| formula | space group | method | remark | result |
|---|---|---|---|---|
| Sn5STe4 | R-3m | DFT (r2SCAN) | - | unit cell volume (hexagonal axes, 30 atoms) 917.9 Å³ |
| ferberite (FeO<sub>4</sub>W) | - | DFT (r2SCAN) | - | cell volume 131.8 Å³; number of atoms in the cell 12 |
| AgH<sub>2</sub>I<sub>4</sub>Rb | I222 | HISS | - | unit cell volume (16 atoms) 564.7 Å³; volume per atom 35.29 Å³ |
| BN | P6<sub>3</sub>/mmc | r2SCAN+rVV10 | - | volume of the unit cell (Z = 2) 37.88 Å³; volume per atom 9.470 Å³ |
| COV<sub>2</sub> | P6<sub>3</sub>/mmc | DFT (PBEsol) | - | conventional cell volume 71.72 Å³; number of atoms in the cell 8; volume per atom 8.966 Å³ |
| InNi<sub>2</sub>Si<sub>2</sub> | I4/mmm | PET-OMat-S (machine-learned potential) | - | volume of the conventional unit cell (10 atoms) 149.8 Å³ |
| AlGaSrTe<sub>4</sub> | P4/nbm | DFT (r2SCAN) | - | unit cell volume (14 atoms) 470.8 Å³ |
| Nb<sub>3</sub>Ti | Immm | DFT (r2SCAN) | - | volume of the unit cell (Z = 2) 142.2 Å³ |
| full-Heusler Co<sub>2</sub>GaMn | - | HISS | doubtful | cell volume V (16 atoms) 222.4 Å³ |
| As<sub>2</sub>CuPtSr | P4/nmm | DFT (r2SCAN) | - | volume of the unit cell 195.5 Å³; number of atoms in the cell 10 |
| Al5Sn3 | P4/mmm | optB88-vdW | - | conventional cell volume 179.8 Å³; number of atoms in the cell 8 |
| Be<sub>2</sub>MgN<sub>2</sub> | P-3m1 | DFT (r2SCAN) | - | unit cell volume (5 atoms) 37.85 Å³ |